First-principles data

Ag2BeSiSe4 (I-4, no. 82), (110) slab, top layer half a layer of AgBe, then Se, from the bulk band edges by hybrid DFT (HSE06) → conduction band minimum below the vacuum level 3.7 eV